At the PBE level, the (100) surface of HfZrO4 (Pmmn) (5.4 Å film) shows a calculated VBM–CBM gap of 2.6 eV.
According to HSE06, wurtzite-kesterite ZnCu2GeO4 has a calculated VBM–CBM gap of 1.2 eV.